Ba-Mg-Ag compound Ba$_4$MgAg$_3$ [Pmm2] | GGA-PBEsol | bulk modulus: 22 GPa
RaGaO6I [P312] | PET-MAD-S 1.6 (machine-learned potential) | bulk modulus: 91 GPa
Ti2Nb4Cd4Al2C3 [P-3m1] | r²SCAN+rVV10 | bulk modulus: 133 GPa
AgMnS4Sn [Imma, orthorhombic] | r²SCAN | bulk modulus: 70 GPa
PtAgO2 [P2/m] | GGA-PBEsol | bulk modulus: 143 GPa
Y-Mg-Ni compound YMgNi [P$\bar{6}$2m] | r²SCAN | bulk modulus: 71 GPa
barium gadolinium copper oxide Ba$_4$GdCu$_3$O$_9$ [Pm$\bar{3}$n] | r²SCAN | bulk modulus: 116 GPa
Mn$_3$NZn antiperovskite | r²SCAN | bulk modulus: 132 GPa
C$_2$H$_{10}$MoN$_2$O$_{10}$S$_2$ [C2/c] | r²SCAN+U+rVV10 | bulk modulus: 30 GPa
Sc-Pd-In compound Sc$_2$Pd$_9$In [P4/mmm] | r²SCAN | bulk modulus: 159 GPa
La-Co-Cu compound La$_4$CoCu [P2$_1$/m] | r²SCAN | bulk modulus: 33 GPa
La-Sc-Ag compound LaSc$_4$Ag$_5$ [P4/mmm] | r²SCAN | bulk modulus: 80 GPa
Rh6Zn5Sn [Cmmm] | r²SCAN | bulk modulus: 194 GPa
Al$_4$As$_3$In$_3$P$_4$ [R3m] | PET-OMat-S (machine-learned potential) | bulk modulus: 65 GPa
AsLa$_8$Si$_5$ [I$\bar{4}$] | r²SCAN | bulk modulus: 54 GPa
Sc-Mg-Zn compound ScMgZn [P$\bar{6}$2m] | r²SCAN | bulk modulus: 65 GPa